DFT results

crystal  space group  system  theory  remark  result
sodium thallium cadmium bromide (NaTlCd$_{2}$Br$_{6}$)  C2/c  -  r2SCAN+rVV10  -  field gradient Vzz (Na) -0.58 ×10²¹ V/m²; field gradient's asymmetry (Na) 0.03; quadrupole coupling size (Na) 1.45 MHz; highest NQR line (Na) 0.725 MHz; field gradient Vzz (Tl) -4.88 ×10²¹ V/m²; field gradient's asymmetry (Tl) 0.70
mercury manganese oxide (Hg$_{2}$Mn$_{3}$O$_{8}$)  C2/m  at T = 300 K  r2SCAN+U  -  lattice thermal conductivity (a) 4.7 W/(m K); lattice thermal conductivity (b) 4.8 W/(m K); lattice thermal conductivity (c) 7.1 W/(m K)
film of InSe(0001) [R3m] on BaAgP(0001) [P6$_{3}$/mmc]  -  -  r2SCAN+rVV10 with HSE06 band edges  -  valence offset (film less substrate) -1.67 eV; conduction offset (film less substrate) -1.28 eV
chromium monosilicide (CrSi)  P2$_{1}$3  (111) plane strained biaxially by +3%, remaining dimensions unchanged  r²SCAN  doubtful  energy relative to the unstrained cell 32.84 meV/atom